First-principles data

At the r2SCAN level, BeAsH in Pmc2₁, orthorhombic shows a V_zz at the Be nucleus of 0.078 ×10²¹ V/m², a η of the EFG at Be of 0.78, an absolute value of the nuclear quadrupole coupling constant of beryllium of 0.100 MHz, a highest ν_NQR(Be) of 0.055 MHz, a V_zz at the As nucleus of -31.0 ×10²¹ V/m² and a η of the EFG at As of 0.54.
At the r²SCAN+rVV10 level, La₄Bi₂PSe in P2/m, monoclinic shows a V_zz at the P nucleus of -0.57 ×10²¹ V/m², a η of the EFG at P of 0.51, a V_zz at the Se nucleus of -2.22 ×10²¹ V/m² and a η of the EFG at Se of 0.42.
According to r2SCAN, Fe₂Rh in Cmmm, orthorhombic has a V_zz at the Rh nucleus of -0.49 ×10²¹ V/m² and a η of the EFG at Rh of 0.92.
At the r²SCAN+rVV10 level, C₁₂H₁₃O₉Rb in P-1, triclinic shows a V_zz at the Rb nucleus of 4.84 ×10²¹ V/m², a η of the EFG at Rb of 1, an absolute value of the nuclear quadrupole coupling constant of rubidium of 15.6 MHz and a highest ν_NQR(Rb) of 9.03 MHz.